DFT results

Formula	Symmetry	Method	Conventional cell volume (6 atoms) [Å³]
Ni2AgAl3	No. 123	DFT (r2SCAN)	79.27